DFT results

Compound  Space group  Theory  Computed bandgap [eV]  experiment
RhSbAs  P21/c  HSE  0.60  band gap = 0.4 eV (ceramic, 300 to 500 K, approximate thermal gap, sintered sample, resistivity vs temperature)